Calculated properties

Within r²SCAN+rVV10, the Co(0001)–La-terminated La$_{2}$SiO$_{5}$(010) interface (remark: this method failed a lab check: a work of adhesion's change between two substrates) is found to have a work of separation of 1.22 J/m², a work of adhesion (at most twice the metal's surface energy) of 1.22 J/m² and a contact angle of 122 degrees.
Within r²SCAN+rVV10, the NiSi(111) (Pnma)/Li$_{3}$TaO$_{4}$(001) (C2/c) interface (remark: this method failed a lab check: work of separation) is found to have a work of separation of 1.28 J/m².
Within r²SCAN+rVV10, Im-3m Ta(110) on Pm-3m TmTl(110) is found to have a work of separation of 2.99 J/m², a shortest distance across of 2.97 Å and a contact potential of 1.15 eV.
Within r²SCAN+rVV10, the BeO(0001)A (P6$_{3}$mc)/MoS$_{2}$(0001) (R3m) interface is found to have a work of separation of 0.377 J/m², a shortest distance across of 3.02 Å and an interface dipole of 0.0747 eV.
the Bi$_{2}$SiO$_{5}$(100) (Cmc2$_{1}$)/InGa$_{3}$N$_{4}$(010) (Cm) [wurtzite (11-20)] interface was studied in r²SCAN+rVV10, where its work of separation equals 2.47 J/m² and its shortest distance across equals 1.89 Å.
RuAl(110) on AlF3(01−12) (rhombohedral trifluoride structure) was studied in r²SCAN+rVV10 (remark: this method failed a lab check: a work of adhesion's change between two substrates), where its work of separation equals 0.42 J/m², its work of adhesion (at most twice the metal's surface energy) equals 0.42 J/m² and its contact angle equals 148 degrees.
the NbIr(100) (P4/mmm)/YGa$_{2}$(10$\bar{1}$1) (P6/mmm) interface was studied in r²SCAN+rVV10, where its work of separation equals 3.85 J/m², its shortest distance across equals 2.45 Å and its contact potential equals 0.38 eV.
Within r²SCAN+rVV10, the MgWO$_{4}$(11$\bar{1}$) (P2/c)/TaON(11$\bar{1}$) (P2$_{1}$/c) interface is found to have a work of separation of 1.59 J/m², a shortest distance across of 2.00 Å and an interface dipole of -0.340 eV.
the ScB$_{12}$(100) (Fm$\bar{3}$m)/BaO$_{2}$(001) (I4/mmm) interface was studied in r²SCAN+rVV10 (remark: this method failed a lab check: work of separation), where its work of separation equals 5.50 J/m².
the GaN(10$\bar{1}$0) (P6$_{3}$mc)/HfO$_{2}$(101) (P4$_{2}$/nmc) interface, fit 2 was studied in r²SCAN+rVV10, where its work of separation equals 1.62 J/m², its shortest distance across equals 1.92 Å and its interface dipole equals 0.190 eV.
the YPt$_{2}$(100) (Fd$\bar{3}$m)/AgAuF$_{4}$(100) (I4/mcm) interface was studied in r²SCAN+rVV10 (remark: this method failed a lab check: work of separation), where its work of separation equals 2.98 J/m².
the MoP$_{2}$(010) (Cmc2$_{1}$)/NiB(111) (Cmcm) interface was studied in r²SCAN+rVV10, where its work of separation equals 1.79 J/m², its shortest distance across equals 2.08 Å and its contact potential equals -0.380 eV.
Within r²SCAN+rVV10, the CaF$_{2}$(111) (Fm$\bar{3}$m)/BaZnOS(001) (Cmcm) interface is found to have a work of separation of 0.318 J/m², a shortest distance across of 2.52 Å and an interface dipole of -0.593 eV.
Within r²SCAN+rVV10, the V$_{2}$Se$_{9}$(110) (C2/c)/Rb$_{2}$HgO$_{2}$(001) (I4/mmm) interface is found to have a work of separation of 0.27 J/m², a shortest distance across of 3.12 Å and an interface dipole of 2.31 eV.
Within r²SCAN+rVV10, the GeSb$_{2}$Te$_{4}$(0001) (R$\bar{3}$m)/AlSb(111)B (F$\bar{4}$3m) interface is found to have a work of separation of 0.46 J/m², a shortest distance across of 2.68 Å and an interface dipole of -0.29 eV.
Within r²SCAN+rVV10, Pm-3m PdCu3(100) on Pnma HfSi(210) is found to have a work of separation of 3.53 J/m², a shortest distance across of 2.41 Å and a contact potential of 0.73 eV.
the Au(001)–baddeleyite-type ZrO$_{2}$(001) interface was studied in r²SCAN+rVV10 (remark: this method failed a lab check: a work of adhesion's change between two substrates), where its work of separation equals 0.79 J/m², its work of adhesion (at most twice the metal's surface energy) equals 0.79 J/m² and its contact angle equals 116 degrees.
Within r²SCAN+rVV10, I-42d AgAlSe2(110) on I-42d MgSiAs2(110) is found to have a work of separation of 1.37 J/m², a shortest distance across of 2.35 Å and an interface dipole of 0.19 eV.
the Ga$_{4}$GeO$_{8}$(001) (C2/m)/CuInTe$_{2}$(110) (I$\bar{4}$2d) interface was studied in r²SCAN+rVV10, where its work of separation equals 0.91 J/m², its shortest distance across equals 2.03 Å and its interface dipole equals 0.77 eV.
Within r²SCAN+rVV10, the ZnF$_{2}$(100) (P4$_{2}$/mnm)/K$_{2}$S$_{3}$(110) (Cmc2$_{1}$) interface is found to have a work of separation of 0.552 J/m², a shortest distance across of 2.28 Å and an interface dipole of 2.06 eV.
Within r²SCAN+rVV10, the NaMgAs(001) (P4/nmm)/Ca$_{2}$ZnN$_{2}$(001) (I4/mmm) interface is found to have a work of separation of 0.56 J/m², a shortest distance across of 2.37 Å and an interface dipole of 0.28 eV.
Within r²SCAN+rVV10, the Pb$_{2}$ZrTiO$_{6}$(100) (I4mm) [perovskite (110)]/Cu$_{2}$CdSiTe$_{4}$(110) (I$\bar{4}$2m) interface is found to have a work of separation of 0.946 J/m², a shortest distance across of 1.63 Å and an interface dipole of -0.588 eV.
the Ni(111)–corundum-type Al$_{2}$O$_{3}$(11$\bar{2}$0) interface was studied in r²SCAN+rVV10 (remark: this method failed a lab check: a work of adhesion's change between two substrates), where its work of separation equals 1.53 J/m², its work of adhesion (at most twice the metal's surface energy) equals 1.53 J/m² and its contact angle equals 112 degrees. As measured, Ni on Al2O3 has a work of adhesion of 0.435 J/m² (polycrystal, sintered at 1000 C in H2).
Within r²SCAN+rVV10, the Pt(001)–B$_{2}$O$_{3}$(01$\bar{1}$1) interface (remark: this method failed a lab check: a work of adhesion's change between two substrates) is found to have a work of separation of 0.43 J/m², a work of adhesion (at most twice the metal's surface energy) of 0.43 J/m² and a contact angle of 146 degrees.